Computed values

compound	symmetry	functional	remark	result
Pb3Mg2S5	R-3m, rhombohedral	MACE-MPA-0 (machine-learned potential)	-	VRH shear modulus G 26.94 GPa; Young's modulus (Voigt–Reuss–Hill average) 69.70 GPa; second-order elastic constant C11 82.42 GPa; second-order elastic constant C12 38.76 GPa; second-order elastic constant C13 42.76 GPa; second-order elastic constant C33 95.43 GPa
Nb2CuS6	P-1, triclinic	MACE-MPA-0 (machine-learned potential)	-	VRH shear modulus G 15.10 GPa; Young's modulus (Voigt–Reuss–Hill average) 39.42 GPa; ω_max(Γ) of the simulation cell 364.5 1/cm; polycrystalline Poisson's ratio ν (Hill average) 0.306; polycrystalline longitudinal elastic wave velocity v_l 3.822 km/s; shear sound speed (polycrystalline) 2.022 km/s
GaNiHf4	I422, tetragonal	GGA-PBEsol	-	VRH shear modulus G 28.94 GPa; Young's modulus (Voigt–Reuss–Hill average) 80.96 GPa; second-order elastic constant C11 187.0 GPa; second-order elastic constant C12 113.3 GPa; second-order elastic constant C13 114.2 GPa; second-order elastic constant C33 149.0 GPa
InHSe	P-1, triclinic	r2SCAN+D3(BJ)	-	VRH shear modulus G 9.38 GPa; Young's modulus (Voigt–Reuss–Hill average) 22.70 GPa; polycrystalline Poisson's ratio ν (Hill average) 0.210
ZrGe3Si2N8	R-3m	PET-OMat-S (machine-learned potential)	-	VRH shear modulus G 151.1 GPa; Young's modulus (Voigt–Reuss–Hill average) 367.6 GPa; second-order elastic constant C11 467.1 GPa; second-order elastic constant C12 113.6 GPa; second-order elastic constant C13 98.65 GPa; second-order elastic constant C33 398.1 GPa
Hg2BeSSe2	Cmc21, orthorhombic	r²SCAN	-	VRH shear modulus G 23.20 GPa; Young's modulus (Voigt–Reuss–Hill average) 61.88 GPa; polycrystalline Poisson's ratio ν (Hill average) 0.334; polycrystalline longitudinal elastic wave velocity v_l 3.620 km/s; shear sound speed (polycrystalline) 1.809 km/s
Ni5Nb2Ta2	Immm, orthorhombic	PET-OMat-S (machine-learned potential)	-	VRH shear modulus G 53.34 GPa; Young's modulus (Voigt–Reuss–Hill average) 146.5 GPa; polycrystalline Poisson's ratio ν (Hill average) 0.373; polycrystalline longitudinal elastic wave velocity v_l 4.884 km/s; shear sound speed (polycrystalline) 2.195 km/s; θ_D from elastic constants 305.7 K
AlGa3N3P	R3m, rhombohedral	MACE-MPA-0 (machine-learned potential)	-	VRH shear modulus G 59.66 GPa; Young's modulus (Voigt–Reuss–Hill average) 151.5 GPa; second-order elastic constant C11 200.7 GPa; second-order elastic constant C12 68.49 GPa; second-order elastic constant C13 57.62 GPa; second-order elastic constant C33 216.9 GPa
ZnLiSr2Ba2	Amm2, orthorhombic	PET-OMat-S (machine-learned potential)	-	VRH shear modulus G 6.49 GPa; Young's modulus (Voigt–Reuss–Hill average) 16.29 GPa; polycrystalline Poisson's ratio ν (Hill average) 0.255; polycrystalline longitudinal elastic wave velocity v_l 2.468 km/s; shear sound speed (polycrystalline) 1.417 km/s; θ_D from elastic constants 132.0 K
LaCuNiGe2	I-4m2	PET-OMat-S (machine-learned potential)	-	VRH shear modulus G 48.36 GPa; Young's modulus (Voigt–Reuss–Hill average) 124.7 GPa; second-order elastic constant C11 167.3 GPa; second-order elastic constant C12 52.06 GPa; second-order elastic constant C13 75.32 GPa; second-order elastic constant C33 146.2 GPa
Si2CSn	Fmm2, orthorhombic	BEEF-vdW	-	VRH shear modulus G 55.09 GPa; Young's modulus (Voigt–Reuss–Hill average) 137.4 GPa; polycrystalline Poisson's ratio ν (Hill average) 0.247; polycrystalline longitudinal elastic wave velocity v_l 6.352 km/s; shear sound speed (polycrystalline) 3.683 km/s; θ_D from elastic constants 455.2 K
OsInO4	P21/c	r²SCAN	doubtful	VRH shear modulus G 82.35 GPa; Young's modulus (Voigt–Reuss–Hill average) 218.3 GPa; polycrystalline Poisson's ratio ν (Hill average) 0.325; polycrystalline longitudinal elastic wave velocity v_l 6.075 km/s; shear sound speed (polycrystalline) 3.090 km/s; θ_D from elastic constants 452.3 K
Co2Al2Ga	P-3m1	SevenNet-l3i5 (machine-learned potential)	-	VRH shear modulus G 71.34 GPa; Young's modulus (Voigt–Reuss–Hill average) 185.3 GPa; second-order elastic constant C11 239.1 GPa; second-order elastic constant C12 111.6 GPa; second-order elastic constant C13 96.79 GPa; second-order elastic constant C33 295.1 GPa
Ta2FeZn	P4/mmm	MACE-MPA-0 (machine-learned potential)	-	VRH shear modulus G 48.82 GPa; Young's modulus (Voigt–Reuss–Hill average) 133.4 GPa; second-order elastic constant C11 206.5 GPa; second-order elastic constant C12 135.6 GPa; second-order elastic constant C13 146.5 GPa; second-order elastic constant C33 234.5 GPa
Rh4V3Ti	I4/mmm, tetragonal	MACE-MPA-0 (machine-learned potential)	-	VRH shear modulus G 74.26 GPa; Young's modulus (Voigt–Reuss–Hill average) 198.4 GPa; ω_max(Γ) of the simulation cell 235.7 1/cm; polycrystalline Poisson's ratio ν (Hill average) 0.336; polycrystalline longitudinal elastic wave velocity v_l 5.758 km/s; shear sound speed (polycrystalline) 2.861 km/s
MnP-type PdSi	Pnma, orthorhombic	PET-OMat-S (machine-learned potential)	-	VRH shear modulus G 53.65 GPa; Young's modulus (Voigt–Reuss–Hill average) 143.0 GPa; polycrystalline Poisson's ratio ν (Hill average) 0.333; polycrystalline longitudinal elastic wave velocity v_l 5.375 km/s; shear sound speed (polycrystalline) 2.689 km/s; θ_D from elastic constants 363.7 K
Ga3Cs3Sb2AsH3	R3, rhombohedral	PET-MAD-S 1.6 (machine-learned potential)	-	VRH shear modulus G 17.08 GPa; Young's modulus (Voigt–Reuss–Hill average) 42.81 GPa; ω_max(Γ) of the simulation cell 1640 1/cm; energy relative to the composition-weighted average of CsGaSbH and CsGaAsH in their P3m1 forms -1.742 meV/atom; polycrystalline Poisson's ratio ν (Hill average) 0.253; polycrystalline longitudinal elastic wave velocity v_l 3.281 km/s
CsPS3	Immm, orthorhombic	GGA-PBEsol	-	VRH shear modulus G 4.89 GPa; Young's modulus (Voigt–Reuss–Hill average) 12.47 GPa; polycrystalline Poisson's ratio ν (Hill average) 0.274; polycrystalline longitudinal elastic wave velocity v_l 2.320 km/s; shear sound speed (polycrystalline) 1.295 km/s; θ_D from elastic constants 138.8 K
CoCr8	I4/mmm, tetragonal	MEAM (force field)	-	VRH shear modulus G 103.8 GPa; Young's modulus (Voigt–Reuss–Hill average) 262.9 GPa; second-order elastic constant C11 294.6 GPa; second-order elastic constant C12 128.8 GPa; second-order elastic constant C13 124.7 GPa; second-order elastic constant C33 346.0 GPa
CuNb8	I4/mmm, tetragonal	SevenNet-0 (machine-learned potential)	-	VRH shear modulus G 15.46 GPa; Young's modulus (Voigt–Reuss–Hill average) 44.95 GPa; second-order elastic constant C11 191.6 GPa; second-order elastic constant C12 146.0 GPa; second-order elastic constant C13 145.7 GPa; second-order elastic constant C33 199.7 GPa
Mo3Ge2Si4	C222	GGA-PBEsol	-	VRH shear modulus G 143.4 GPa; Young's modulus (Voigt–Reuss–Hill average) 349.4 GPa; polycrystalline Poisson's ratio ν (Hill average) 0.218; polycrystalline longitudinal elastic wave velocity v_l 7.373 km/s; shear sound speed (polycrystalline) 4.428 km/s; θ_D from elastic constants 608.6 K
TiZrGe2O8	Immm, orthorhombic	GGA-PBEsol	-	VRH shear modulus G 111.9 GPa; Young's modulus (Voigt–Reuss–Hill average) 286.9 GPa; polycrystalline Poisson's ratio ν (Hill average) 0.282; polycrystalline longitudinal elastic wave velocity v_l 8.254 km/s; shear sound speed (polycrystalline) 4.546 km/s
TaVCo10Cu4	Cmmm	PET-OMat-S (machine-learned potential)	-	VRH shear modulus G 77.37 GPa; Young's modulus (Voigt–Reuss–Hill average) 202.2 GPa; ω_max(Γ) of the simulation cell 264.4 1/cm; energy relative to the composition-weighted average of VCo5Cu2 and TaCo5Cu2 in their I4/mmm forms 6.560 meV/atom; polycrystalline Poisson's ratio ν (Hill average) 0.307; polycrystalline longitudinal elastic wave velocity v_l 5.349 km/s
Zn2Cd2STe3	R3m, rhombohedral	GGA-PBEsol	-	VRH shear modulus G 16.80 GPa; Young's modulus (Voigt–Reuss–Hill average) 45.04 GPa; second-order elastic constant C11 68.24 GPa; second-order elastic constant C12 34.60 GPa; second-order elastic constant C13 32.58 GPa; second-order elastic constant C33 89.08 GPa